According to HSE, Al<sub>2</sub>NbO<sub>8</sub>V in F-43m, No. 216 (superlattice period 1 + 1) has a formation energy from the elements of -2.67 eV/atom.
At the PBE0 level, Dy2SiO5 in C2/c shows a formation energy from the elements of -3.54 eV/atom.